Hf5RuZn4 (space group P4/mmm) | DFT-r2SCAN | ρλ along the worst axis: 39.4 ×10⁻¹⁶ Ω m²
NiO6Pt2Rb2 (space group C2/m) | r²SCAN+U | electron m* at 16° relative to [10−1]: 1.1 m_0 | effective mass of electrons along the crystallographic b axis: 1.5 m_0 | electron m* at 6° relative to [101]: 6.5 m_0
Ce3Li4Se8 (space group R-3m) | r²SCAN+rVV10 | formation enthalpy: -1.59 eV per atom
Ag2GeS3 (space group Cmc21), +2.4% biaxial strain in the (100) plane, other dimensions held | DFT-r2SCAN | mh* (harmonic average over directions): 1.054 m_0 | strain energy per atom: 9.902 meV/atom | ⟨σ∥⟩ (tension positive): 2.928 GPa
Cl6CoIrRb (space group C2) | r²SCAN+U+rVV10 | Co quadrupolar coupling magnitude: 88.3 MHz | maximum cobalt nuclear quadrupole resonance (NQR) frequency: 18.9 MHz
dipotassium ditelluride (11-20) surface (space group P6_3/mmc), 5.6 Å thick film | DFT-r2SCAN | surface energy γ: 0.23 J/m²
Mg2Pd5Zn (space group Pbam) | DFT-r2SCAN | bare Drude plasma energy: 4.42 eV | lowest principal unscreened plasma frequency: 3.85 eV | −ε1/ε2 at 633 nm: 0.52 | solar absorptance of an opaque sample: 35 % | daylight transmittance of a 10 nm film: 27 % | spectral width of the hyperbolic regime: 0.00 eV
6H-barium titanate, Ta at the Ti position (TaTi), Wyckoff position 2a (0, 0, 0) | DFT-HSE06 (remark: The perfect crystal gains by a distortion that a defect or a carrier set off in another calculation, so it is probably unstable at 0 K, and these numbers are for the undistorted form) | transition level ε(+1/0) measured from the VBM: 3.32 eV | transition level ε(+1/0) measured down from the CBM: 0.00 eV
GeMnY (space group Pnma) | DFT-r2SCAN | upper limit of the phonon spectrum: 227 cm⁻¹ | average phonon frequency: 154 cm⁻¹ | Debye temperature from the mean lattice vibrational frequency: 295 K | maximum phonon gap width Δω_max: 0 cm⁻¹ | energy of zero-point lattice vibrations: 28.6 meV/atom | cv at 298 K: 0.329 kJ/(kg K)
MoNbW (space group C2/m), under 16 GPa pressure | DFT-PBEsol | volume per atom: 15.2 Å³/atom
Nb21S8 (space group I4/m) | DFT-r2SCAN | minimum Nb–S interatomic distance: 2.44 Å
C3Cl4Se2 (space group P2_1/m) | r²SCAN+rVV10 | formation enthalpy: -0.04 eV per atom
MgNSY (space group P4/mmm) | PET-OMat-S+D3(BJ) (machine-learned potential) | lowest zone-center optical phonon frequency (negative if imaginary): -241.4 cm⁻¹
Hf3S4Te2 (space group P-3m1), neutral interstitial H atom (H_i), cell size N_atoms = 36 | HISS | density of states N(E) averaged over approximately EF ± 0.4 eV: 0.162 states/eV per atom
Y2AgC (space group R-3m) | AM05 | volume per atom: 20.4 Å³/atom
C3N3Si2Ti8 (space group P-3m1) | DFT-r2SCAN | mean Bader atomic volume of titanium: 8.4 Å³ | mean Bader atomic volume of silicon: 20.3 Å³ | mean Bader atomic volume of carbon: 12.3 Å³ | mean Bader atomic volume of nitrogen: 11.4 Å³
B6C (space group R-3m) | PET-OMat-S (machine-learned potential) (remark: without LO-TO splitting) | highest optical phonon frequency at Γ: 1118 cm⁻¹
HoNiO3 (space group Pnma) | DFT-r2SCAN | energy above the hull (EAH): 0.0 meV/atom | ρ: 8.71 g/cm3 | total moment (4f moments not included): 1 μB per formula unit
CaPt4Sr2Zn3 (space group P-4m2) | DFT-r2SCAN | partial DOS of Sr 4d states at EF per eV and Sr atom: 0.40 | partial DOS of Ca 3d states at EF per eV and Ca atom: 0.34 | partial DOS of Pt 5d states at EF per eV and Pt atom: 0.14 | partial DOS of Zn 3d states at EF per eV and Zn atom: 0.008
OsPt on top of amorphous HfO2 | r²SCAN with HSE06 band edges (remark: a learned potential made the glass; doubtful) | p-type Schottky barrier: 3.021 eV
Al8Cu4Pr (space group I4/mmm) | DFT-r2SCAN | mean Bader charge on praseodymium atoms: 1.19 e | mean Bader charge on copper atoms: -1.36 e | mean Bader charge on aluminum atoms: 0.53 e
Cs2S4Sn2Sr (space group C2/m), In at the Sn position (InSn), substitution level 1/6 | DFT (LDA) (remark: doubtful: it includes the strain energy of another functional's geometry) | substitution energy: 0.03 eV
CuGe2P4Si (space group I-42m) | DFT-r2SCAN | partial DOS of Cu 3d states at EF per eV and Cu atom: 0.081 | partial DOS of Ge 4s states at EF per eV and Ge atom: 0.24 | partial DOS of Ge 4p states at EF per eV and Ge atom: 0.27 | partial DOS of Si 3p states at EF per eV and Si atom: 0.19 | partial DOS of P 3p states at EF per eV and P atom: 0.23
Hg2S7Zn5 (space group I-4m2) | DFT (LDA) | volume per atom: 20.0 Å³/atom
LiMg2NTe (space group P4/mmm) | DFT-PBEsol | bulk modulus K: 72 GPa
BeCdS2 (space group Pna2_1) | DFT-r2SCAN (remark: signs depend on the cell's orientation) | ionic contribution to the clamped EO tensor element r33: 0.17 pm/V | ionic contribution to the clamped EO tensor element r23: -0.35 pm/V | ionic contribution to the clamped EO tensor element r42: -0.13 pm/V | ionic contribution to the clamped EO tensor element r51: -0.23 pm/V | ionic contribution to the clamped EO tensor element r13: 0.00 pm/V
Na2NpO6Sr2 (space group C2/m) | r²SCAN+U | absolute local spin moment on Np including SOC: 0.98 Bohr magnetons | net spin magnetisation including spin-orbit coupling: 0.95 μB per formula unit
TiAs2 (space group I4/mcm) | DFT-r2SCAN | per-atom electron population of the occupied Ti(3d) states: 2.9 | barycentre of the filled part of the Ti 3d band referenced to the Fermi energy: -2.14 eV | per-atom electron population of the occupied As(4s) states: 1.7 | barycentre of the filled part of the As 4s band referenced to the Fermi energy: -11.07 eV | per-atom electron population of the occupied As(4p) states: 3.6 | barycentre of the filled part of the As 4p band referenced to the Fermi energy: -3.34 eV
Ge3Ni2Sc (space group I4/mmm) | DFT-r2SCAN | electronic DOS at the Fermi energy: 0.48 per eV per atom
GaYZn (space group P6_3mc) | DFT-PBEsol | density of states N(E) averaged over approximately EF ± 0.2 eV: 0.177 states/eV per atom | Hill-averaged shear modulus GH: 65.60 GPa | E_VRH: 155.8 GPa | single-crystal elastic constant C11: 175.7 GPa | single-crystal elastic constant C12: 49.01 GPa | single-crystal elastic constant C13: 45.15 GPa
SrCd3O4 (space group Pm-3m), on the lattice of SrCa3O4 | HISS+SOC | calculated Eg^dir: 2.435 eV
MgNi3S4 (space group R-3m), double counting: fixed, bands: r2scan, kelvin: 600 | r²SCAN+DMFT at 600 K with a fixed double counting, paramagnetic | DMFT spectral gap in the paramagnetic state: 0.0 eV | largest long-time local moment (z component, paramagnetic DMFT): 0.53 Bohr magnetons | highest DMFT-calculated instantaneous local moment along the quantization axis: 1.16 Bohr magnetons